Computed values

r2SCAN run on orthorhombic lead tetraborate (space group #31) finished: largest component of the Pockels tensor = 3.09 pm/V, max. electro-optic FOM (n³r) = 22.0 pm/V, maximum electro-optic figure of merit n³r/ε (ε along the field) = 1.37 pm/V